DFT results

Task: estimate the r2SCAN result for ErPdZn (space group #189).
Answer: unit cell volume (9 atoms) 170.2 Å³

Q: What does r2SCAN+D3(BJ) give for NaOsOBr4 (space group C2/m)?
A: The conventional cell volume (14 atoms) is 332.0 Å³ and the volume per atom is 23.71 Å³.

Q: What does revTPSS give for CsSmCdSe3 (space group Cmcm)?
A: The unit cell volume is 784.6 Å³, the number of atoms in the cell is 24 and the volume per atom is 32.69 Å³.

Task: estimate the r2SCAN+rVV10 result for ThTe3 (space group #11).
Answer: conventional cell volume (Z = 2) 285.7 Å³

Q: What does PBEsol give for NbC (space group #194)?
A: The cell volume V (Z = 2) is 43.88 Å³.

Q: What does LDA give for Li2TaNbO6 (space group R3)?
A: The conventional cell volume (hexagonal axes) is 306.4 Å³ and the number of formula units Z is 3.

Task: estimate the PBEsol result for Ni6InSnBiSb (space group #25).
Answer: conventional cell volume 155.0 Å³ and number of atoms in the cell 10

Task: estimate the PBE result for InAlPAs (space group #156).
Answer: unit cell volume (4 atoms) 100.2 Å³ and volume per atom 25.05 Å³

Task: estimate the SevenNet-l3i5 (machine-learned potential) result for Mg3Zn3Se5Te (space group #156).
Answer: conventional cell volume (12 atoms) 317.7 Å³

Q: What does PBEsol give for USb2O6 (space group P-3m1)?
A: The volume of the unit cell (Z = 1) is 117.7 Å³.

Q: What does r2SCAN+U give for ScMoO4 (space group #60)?
A: The volume of the unit cell is 277.0 Å³ and the number of formula units Z is 4.

Q: What does r2SCAN give for Zr6SnN (space group R-3)?
A: The unit-cell volume (hexagonal axes) is 493.4 Å³ and the number of atoms in the cell is 24.

Q: What does PBEsol give for RhPdBi4 (space group #123)?
A: The unit cell volume (6 atoms) is 149.8 Å³.

Q: What does r2SCAN give for Fe5GaAl2 (space group #139) (remark: doubtful: it relaxed to a cell whose proportions differ from the given one's by over 8%)?
A: The volume of the unit cell (Z = 2) is 199.8 Å³ and the volume per atom is 12.49 Å³.

Q: What does r2SCAN give for Ag12V12BrF71 (space group #6)?
A: The unit cell volume is 1424 Å³ and the number of atoms in the cell is 96.

Task: estimate the PBE+D3 result for Li2SO4·H2O (space group #4).
Answer: conventional cell volume 204.0 Å³ and number of atoms in the cell 20